DFT results

1. orthorhombic LiMgFeO3 (Imm2, orthorhombic): SCAN magnetic moment 0.00 μB/formula unit
2. orthorhombic Rh2FeSi (Cmcm, orthorhombic): r²SCAN magnetic moment 4.03 μB/formula unit
3. rhombohedral Sr2NF (R-3m, rhombohedral): r²SCAN magnetic moment 0.00 μB/formula unit
4. AgCuPtO4 (Imma): r2SCAN+U magnetic moment 0.00 μB/formula unit
5. Ba2BiSbO6 (C2/m): GGA-PBE magnetic moment 0.00 μB/formula unit
6. tetragonal CaNiPdP2 (I-4m2, tetragonal): r²SCAN magnetic moment 0.00 μB/formula unit
7. orthorhombic FeNi5 (Amm2, orthorhombic): r²SCAN magnetic moment 6.52 μB/formula unit
8. trigonal VMn3Ga2C2 (P3m1, trigonal): optPBE-vdW (remark: other calculations of this phase find no net moment) magnetic moment 5.24 μB/formula unit